When Sc6MoBi2 (P-62m) is calculated with r2SCAN, the imaginary dielectric function ε_2 (interband only) at 0.5 eV is 46, the imaginary dielectric function ε_2 (interband only) at 0.75 eV is 35, the imaginary dielectric function ε_2 (interband only) at 1 eV is 26, the imaginary dielectric function ε_2 (interband only) at 1.25 eV is 23, the imaginary dielectric function ε_2 (interband only) at 1.5 eV is 26 and the imaginary dielectric function ε_2 (interband only) at 2 eV is 17.

We ran r2SCAN on Sr2Pd2In (Immm) and found that its imaginary dielectric function ε_2 (interband only) at 3 eV is 6.4 and its imaginary dielectric function ε_2 (interband only) at 5 eV is 3.4.

We ran r2SCAN on Zn3Ga4 (R-3) and found that its imaginary dielectric function ε_2 (interband only) at 3 eV is 4.5 and its imaginary dielectric function ε_2 (interband only) at 5 eV is 1.2.

When Pt8Ga2Sn (C2/m) is calculated with r2SCAN, the imaginary dielectric function ε_2 (interband only) at 0.5 eV is 80, the imaginary dielectric function ε_2 (interband only) at 0.75 eV is 51, the imaginary dielectric function ε_2 (interband only) at 1 eV is 38, the imaginary dielectric function ε_2 (interband only) at 1.25 eV is 32, the imaginary dielectric function ε_2 (interband only) at 1.5 eV is 29 and the imaginary dielectric function ε_2 (interband only) at 2 eV is 20.

When AuInSb2 (P2/m) is calculated with r²SCAN+rVV10, the imaginary dielectric function ε_2 (interband only) at 3 eV is 11 and the imaginary dielectric function ε_2 (interband only) at 5 eV is 3.6.

We ran r2SCAN on LaNiZn3 (Cmcm) and found that its imaginary dielectric function ε_2 (interband only) at 0.5 eV is 90, its imaginary dielectric function ε_2 (interband only) at 0.75 eV is 62, its imaginary dielectric function ε_2 (interband only) at 1 eV is 44, its imaginary dielectric function ε_2 (interband only) at 1.25 eV is 31, its imaginary dielectric function ε_2 (interband only) at 1.5 eV is 24 and its imaginary dielectric function ε_2 (interband only) at 2 eV is 18.

When MgTiPtGa (F-43m) is calculated with r2SCAN, the imaginary dielectric function ε_2 (interband only) at 3 eV is 15 and the imaginary dielectric function ε_2 (interband only) at 5 eV is 12.

When NbCuZnAl (Pmmm) is calculated with r2SCAN, the imaginary dielectric function ε_2 (interband only) at 3 eV is 14 and the imaginary dielectric function ε_2 (interband only) at 5 eV is 9.4.

When La4MgAg (P4/mmm) is calculated with r2SCAN, the imaginary dielectric function ε_2 (interband only) at 0.5 eV is 55, the imaginary dielectric function ε_2 (interband only) at 0.75 eV is 50, the imaginary dielectric function ε_2 (interband only) at 1 eV is 41, the imaginary dielectric function ε_2 (interband only) at 1.25 eV is 32, the imaginary dielectric function ε_2 (interband only) at 1.5 eV is 28 and the imaginary dielectric function ε_2 (interband only) at 2 eV is 20.

We ran r2SCAN on ZrCo3B2 (P6/mmm) and found that its imaginary dielectric function ε_2 (interband only) at 0.5 eV is 59, its imaginary dielectric function ε_2 (interband only) at 0.75 eV is 39, its imaginary dielectric function ε_2 (interband only) at 1 eV is 31, its imaginary dielectric function ε_2 (interband only) at 1.25 eV is 27, its imaginary dielectric function ε_2 (interband only) at 1.5 eV is 27 and its imaginary dielectric function ε_2 (interband only) at 2 eV is 22.

When Y6Pd2Ga (Immm) is calculated with r2SCAN, the imaginary dielectric function ε_2 (interband only) at 3 eV is 8.9 and the imaginary dielectric function ε_2 (interband only) at 5 eV is 6.6.

We ran r2SCAN on Ca2YIn3 (P4/mmm) and found that its imaginary dielectric function ε_2 (interband only) at 3 eV is 8.9 and its imaginary dielectric function ε_2 (interband only) at 5 eV is 5.3.

We ran r2SCAN on Pd3Pt2Zn (Cmmm) and found that its imaginary dielectric function ε_2 (interband only) at 0.5 eV is 120, its imaginary dielectric function ε_2 (interband only) at 0.75 eV is 83, its imaginary dielectric function ε_2 (interband only) at 1 eV is 53, its imaginary dielectric function ε_2 (interband only) at 1.25 eV is 40, its imaginary dielectric function ε_2 (interband only) at 1.5 eV is 31 and its imaginary dielectric function ε_2 (interband only) at 2 eV is 18.

When Ba3Ca12Mg (P4/mmm) is calculated with r2SCAN, the imaginary dielectric function ε_2 (interband only) at 3 eV is 3.0 and the imaginary dielectric function ε_2 (interband only) at 5 eV is 2.9.

When Sc3Mg (P63/mmc) is calculated with r2SCAN, the imaginary dielectric function ε_2 (interband only) at 3 eV is 8.3 and the imaginary dielectric function ε_2 (interband only) at 5 eV is 3.6.

We ran r²SCAN+rVV10 on NaAgCl5 (C2/c) and found that its imaginary dielectric function ε_2 (interband only) at 3 eV is 0.99 and its imaginary dielectric function ε_2 (interband only) at 5 eV is 0.76.